Simulation summary

| formula | symmetry | case | method | remark | result |
|---|---|---|---|---|---|
| IrAuSn4 | P4/mmm, no. 123 | - | PET-OMat-S (machine-learned potential) | - | min. optical phonon freq. at Γ (imag. as negative) 58.79 cm^-1 |
| Sr2MgBiSb | Cmc21, no. 36 | - | r2SCAN+rVV10 and r2SCAN | signs depend on the cell's orientation | piezo constant e15 -0.04 C/m2; piezo constant e24 -0.18 C/m2; piezo constant e31 0.01 C/m2; piezo constant e32 -0.45 C/m2; piezo constant e33 0.73 C/m2 |
| Zr3N | R-3c | - | r2SCAN+rVV10 | - | Wad on Mg(0001) (r²SCAN+rVV10) 2.66 J/m² |
| Pd8Te | I4/mmm | +2.25% uniaxial strain along [110] | LDA | - | DOS within ~0.2 eV of EF 1.076 states/eV per atom |
| Fe4Ni3Si | Immm, no. 71 | - | r2SCAN | - | μ_0M_s 1.67 T; spin polarisation P(EF) -48 % |
| ZrPt2Zn3 | P6/mmm | - | r2SCAN | - | electronic density of states at the Fermi level N(EF) 0.54 per eV per atom |
| LaMg2Cu2Sn2 | R-3m | - | r2SCAN | - | mean imaginary part of the interband dielectric function from 800 to 2500 nm 17 |
| Pb2Mg6Se4Te3S | Fmm2, no. 42 | -1% biaxial strain in the (001) plane | HSE06 | - | a 8.666 Å; b lattice parameter 8.790 Å; unit cell dimension c 26.12 Å; D_calc 4.310 g/cm³; mean nearest-neighbour (NN) spacing 2.641 Å; min. Te–1NN distance 2.757 Å |